Calculated properties

According to MS1, the potassium sodium niobium selenide K<sub>2</sub>NaNbSe<sub>4</sub> (I-42m) has a unit cell volume (Z = 2) of 496.7 Å³.
At the Stillinger-Weber (force field) level, Hg<sub>3</sub>Se<sub>2</sub>Te (Imm2) shows a unit cell volume of 358.7 Å³ and a number of formula units Z of 2.
At the HSE06 level, Tl<sub>2</sub>Ge<sub>2</sub>O<sub>5</sub> (Pbcn) shows a unit cell volume (36 atoms) of 683.3 Å³.
At the PBEsol level, A15 Nb3Ga (Pm-3n) shows a unit cell volume of 134.0 Å³ and a number of formula units Z of 2.